r2SCAN+rVV10 run on Y2EuSe3 [P-3m1, no. 164] finished: unit cell volume (6 atoms) = 149.2 Å³
MS2 run on trirutile CoSb2O6 finished: unit-cell volume = 205.2 Å³, number of formula units Z = 2
PET-MAD-S 1.6 (machine-learned potential) run on wurtzite-derived BeSiN2 finished: conventional cell volume (16 atoms) = 133.0 Å³
r2SCAN+rVV10 run on Ni8LiCu3 [P-3m1] finished: cell volume V (Z = 1) = 127.7 Å³, volume per atom = 10.64 Å³
r2SCAN run on KSrGeNbO6 [F-43m] finished: volume of the unit cell (40 atoms) = 471.2 Å³
r2SCAN run on BaPbScTiO6 [F-43m] finished: unit cell volume = 532.8 Å³, number of atoms in the cell = 40
MACE-MPA-0 (machine-learned potential) run on Lu3MgO [Pm-3m, no. 221] finished: volume of the unit cell = 107.5 Å³, number of atoms in the cell = 5
PET-MAD-S 1.6 (machine-learned potential) run on AlIn2N2As [Cm, no. 8] finished: volume of the unit cell (Z = 2) = 201.4 Å³
HSE06+D3 run on ZnBaAsH [P-3m1, no. 164] finished: cell volume V (Z = 2) = 158.6 Å³
PBE run on TaBiSr2O6 [P4/mmm, no. 123] finished: unit-cell volume (10 atoms) = 156.6 Å³, volume per atom = 15.66 Å³
PBEsol run on PtCuO3 [R-3, no. 148] finished: unit-cell volume (hexagonal axes) = 318.2 Å³, number of formula units Z = 6, volume per atom = 10.61 Å³
r2SCAN run on Mn2Ti3Si3 [Cmcm, no. 63] finished: unit-cell volume = 460.8 Å³, number of formula units Z = 4
HSE06 run on Ag3BiTe4 [C2/m] finished: unit cell volume = 447.4 Å³, number of atoms in the cell = 16, volume per atom = 27.96 Å³
r2SCAN+D3(BJ) run on Sn3Hf2Se10 [C2/m, no. 12] finished: unit cell volume = 784.9 Å³, number of formula units Z = 2
r2SCAN+U run on KFe5Ti5F36 [P2/m] finished: unit cell volume (Z = 1) = 715.3 Å³, volume per atom = 15.22 Å³
MACE-MPA-0+D3(BJ) (machine-learned potential) run on α-FeBiO3 finished: unit cell volume (hexagonal axes) = 382.8 Å³, number of atoms in the cell = 30
r2SCAN run on Al4Co8ScZr3 [Pm-3m, no. 221] finished: volume of the conventional unit cell (Z = 1) = 220.5 Å³, volume per atom = 13.78 Å³
PBEsol run on ordered Ge0.5Si0.5O2 [P2_1/c, no. 14] finished: unit cell volume (12 atoms) = 104.4 Å³
PBE+D3(BJ) run on NiS [P4/nmm, no. 129] finished: cell volume V (Z = 2) = 62.24 Å³, volume per atom = 15.56 Å³
PBE run on Al3TiN4 [Pm-3m, no. 221] finished: conventional cell volume = 70.92 Å³, number of formula units Z = 1
PET-OMat-S (machine-learned potential) run on NbVTiN3 [P3m1, no. 156] finished: unit cell volume (Z = 1) = 58.83 Å³
BEEF-vdW run on Al5Ag2Ti [I4/mmm, no. 139] finished: unit cell volume (Z = 2) = 264.4 Å³, volume per atom = 16.53 Å³
PET-OMat-S (machine-learned potential) run on half-Heusler ErNiBi [F-43m] finished: conventional cell volume = 267.7 Å³, number of atoms in the cell = 12, volume per atom = 22.31 Å³
N12 run on Ag3Ti3S8 [R-3m, no. 166] finished: unit cell volume (hexagonal axes, Z = 3) = 809.7 Å³